1. Tl8Co3Cl14 (Ima2): r2SCAN+U+rVV10 total spin moment 0.00 μB per formula unit
2. Rb4Cu3HgF12 (Im-3m): r2SCAN+U total spin moment 1.0 μB per formula unit
3. MnPd5As (P4/mmm): v2-sregTM (remark: not the ground state) total spin moment 0.00 μB per formula unit
4. YScMg2 (Fm-3m): r2SCAN meta-GGA total spin moment 0.2 μB per formula unit